DFT results

## Zn4CdMgSe6 in P3m1, No. 156
HSE06 results
V/N: 24.6 Å^3/atom